Simulation summary

We ran r²SCAN with HSE06 band edges on O vacancy in Sr2AlNbO6 (Fm-3m) and found that its emission width at 300 K (hole capture at charge +1) is 0.67 eV. When phosphorus-site oxygen (O_P) in AgP15 (P-1, No. 2) (site multiplicity 2, Wyckoff letter i, coordinates 0.37, 0.55, 0.63) is calculated with r²SCAN+rVV10 with HSE06 band edges, the emission width at 300 K (hole capture at charge -1) is 0.25 eV. When Cr on Sn's site in BeSnP2 (I-42d) is calculated with r²SCAN with HSE06 band edges (remark: further charges may be stable), the emission width at 300 K (hole capture at charge -1) is 0.25 eV. We ran r²SCAN with HSE06 band edges on an oxygen vacancy (V_O) in Li2PdO2 (Immm, No. 71) (remark: further charges may be stable) and found that its emission width at 300 K (hole capture at charge -1) is 0.52 eV. When the thorium self-interstitial (Th_i) in ThNBr (P4/nmm, No. 129) is calculated with r²SCAN+rVV10 with HSE06 band edges, the emission width at 300 K (electron capture at charge +4) is 0.40 eV. We ran r²SCAN+rVV10 with HSE06 band edges on selenium-site phosphorus (P_Se) in As2Se3 (P-1, No. 2) (site multiplicity 2, Wyckoff letter i, coordinates 0.23, 0.38, 0.24) and found that its emission width at 300 K (electron capture at charge 0) is 0.35 eV. We ran DD-RSH-CAM on sulfur-site fluorine (F_S) in tungstenite (WS2) (P6_3/mmc, No. 194) and found that its emission width at 300 K (electron capture at charge +1) is 0.39 eV. When strontium-site thulium (Tm_Sr) in Sr5Ti2N6 (C2/c, No. 15) (8f site, fractional coordinates 0.16, 0.38, 0.72) is calculated with r²SCAN with HSE06 band edges (remark: further charges may be stable), the emission width at 300 K (hole capture at charge 0) is 0.45 eV. We ran r²SCAN with HSE06 band edges on aluminum-site chromium (Cr_Al) in brownmillerite-type Ca2Al2O5 (Wyck. 4a, frac. coords. 0 0 0.49) (remark: further charges may be stable) and found that its emission width at 300 K (electron capture at charge +1) is 0.73 eV. When a gallium vacancy (V_Ga) in GaAl7O12 (R-3, No. 148) is calculated with HSE06 (remark: further charges may be stable), the emission width at 300 K (electron capture at charge -2) is 0.86 eV. When a germanium antisite on the magnesium site (Ge_Mg) in chalcopyrite MgGeAs2 is calculated with DD-RSH-CAM, the emission width at 300 K (hole capture at charge +1) is 0.28 eV. When Mn on Si's site in Si2ON2 (Cmc21) is calculated with r²SCAN with HSE06 band edges (remark: further charges may be stable), the emission width at 300 K (electron capture at charge 0) is 0.74 eV. When oxygen-site nitrogen (N_O) in ZnGa2O4 (Imma, No. 74) (site multiplicity 8, Wyckoff letter i, coordinates 0.24, 0.25, 1.0) is calculated with r²SCAN with HSE06 band edges, the emission width at 300 K (hole capture at charge -1) is 0.49 eV. When gallium-site manganese (Mn_Ga) in Ga5P3Se3 (Pmm2, No. 25) (Wyckoff position 2g (0, 0.34, 0.01)) is calculated with r²SCAN with HSE06 band edges, the emission width at 300 K (electron capture at charge 0) is 0.26 eV. We ran r²SCAN with HSE06 band edges on oxygen-site nitrogen (N_O) in Au3ScO6 (P-1, No. 2) (site multiplicity 2, Wyckoff letter i, coordinates 0.32, 0.65, 0.67) and found that its emission width at 300 K (hole capture at charge -1) is 0.50 eV. We ran r²SCAN+rVV10 with HSE06 band edges on zinc-site cobalt (Co_Zn) in hexagonal ZnTe (P6_3mc, No. 186) and found that its emission width at 300 K (hole capture at charge -1) is 0.21 eV. We ran r²SCAN with HSE06 band edges on oxygen-site chlorine (Cl_O) in Y2O2(O2) (C2/m, No. 12) (site multiplicity 4, Wyckoff letter i, coordinates 0.41, 0, 0.56) and found that its emission width at 300 K (electron capture at charge 0) is 0.74 eV. We ran HSE06 on gallium-site magnesium (Mg_Ga) in beta-Ga2O3 (C2/m, No. 12) (site multiplicity 4, Wyckoff letter i, coordinates 0.34, 0, 0.19) (remark: further charges may be stable) and found that its emission width at 300 K (electron capture at charge 0) is 0.69 eV. When a fluorine vacancy (V_F) in SrCaMg2F8 (I-4, No. 82) (Wyckoff position 8g (0.18, 0.75, 0.83)) is calculated with r²SCAN with HSE06 band edges (remark: From another starting structure this defect rearranged the whole cell, so a lower form exists, its energies are upper limits, and its levels may be wrong), the emission width at 300 K (hole capture at charge 0) is 0.93 eV. We ran HSE06 on a boron vacancy (V_B) in h-BN (P6_3/mmc, No. 194) and found that its emission width at 300 K (electron capture at charge 0) is 0.55 eV. When oxygen-site nitrogen (N_O) in Sc6TeO12 (R-3, No. 148) (18f site, fractional coordinates 0.03, 0.19, 0.88) is calculated with r²SCAN with HSE06 band edges (remark: further charges may be stable), the emission width at 300 K (electron capture at charge 0) is 0.73 eV. When Sc on Mg's site in MgSO4 (Cmcm) is calculated with r²SCAN with HSE06 band edges, the emission width at 300 K (hole capture at charge -1) is 1.01 eV. We ran r²SCAN+rVV10 with HSE06 band edges on Cl vacancy in RbCdCl3 (Pnma) (site 4c at 0.33 0.25 0.5) and found that its emission width at 300 K (hole capture at charge -1) is 0.63 eV. When interstitial Cu in Y2(CN2)3 (C2/m) is calculated with r²SCAN with HSE06 band edges, the emission width at 300 K (hole capture at charge 0) is 0.46 eV.